Crystal & Method & Remark & Valence offset (film less substrate) [eV] & Conduction offset (film less substrate) [eV] \\
\hline
tetragonal Ba3In2O6(001) on an orthorhombic Sr3P4(100) substrate & r2SCAN+rVV10 with HSE06 band edges & - & -1.49 & -0.878 \\
P-4m2 Ga2AsP(100) [zincblende (110)] on I-42d CuInS2(110) & r2SCAN+rVV10 with dielectric-dependent hybrid r2SCAN band edges & not checked against measurements & 0.22 & 0.91 \\
hexagonal BN(0001) on a rhombohedral AlF3(0001) substrate, lattice match 2 & r2SCAN+rVV10 with HSE06 band edges & - & 8.33 & 3.10 \\
trigonal HfS2(0001) on a hexagonal SrCuAs(0001) substrate & r2SCAN+rVV10 with HSE06 band edges & - & -1.89 & -0.57 \\
cubic Dy2O3(110) on a tetragonal InGaSb2(112) [zincblende (110)] substrate & r2SCAN+rVV10 with HSE06 band edges & 4f levels left out & -2.79 & 2.59 \\
Fm-3m ZrO2(111) on I41/a HfGeO4(112) & r2SCAN+rVV10 with HSE06 band edges & - & 0.292 & -0.956 \\
tetragonal AgGaS2(101) on a cubic BaSnO3(110) substrate, lattice match 2 & r2SCAN+rVV10 with HSE06 band edges & - & 1.70 & 1.39 \\
orthorhombic RuAl2(001) on an orthorhombic BaH2(001) substrate & r2SCAN+rVV10 with HSE06 band edges & - & 2.70 & -0.591 \\
cubic GaAs(110) on a tetragonal BaTiO3(110) substrate & r2SCAN+rVV10 with HSE06 band edges & - & 3.33 & 1.35 \\
rhombohedral MgB9N(0001) on a trigonal SiO2(10-10) substrate & r2SCAN+rVV10 with HSE06 band edges & - & 3.68 & -1.83 \\
orthorhombic CsO(011) on a trigonal Nd2O2S(0001) substrate, lattice match 2 & r2SCAN+rVV10 with HSE06 band edges & 4f levels left out & 2.68 & 2.01 \\
trigonal Li2ZrF6(10-11) on a monoclinic BiVO4(110) substrate & r2SCAN+rVV10 with HSE06 band edges & - & -3.08 & 2.77 \\
monoclinic V2Se9(110) on a cubic BeTe(110) substrate & r2SCAN+rVV10 with HSE06 band edges & - & -0.51 & -1.36 \\
cubic HfO2(111) on a trigonal InSiTe3(0001) substrate & r2SCAN+rVV10 with HSE06 band edges & - & -2.45 & 2.11 \\
Fm-3m HfO2(110) on Pcca BiGaO3(001) & r2SCAN+rVV10 with HSE06 band edges & - & -0.48 & 2.01 \\
Pnma LaLuO3(100) on P4mm BaTiO3(110) & r2SCAN+rVV10 with HSE06 band edges & - & -0.28 & 2.99 \\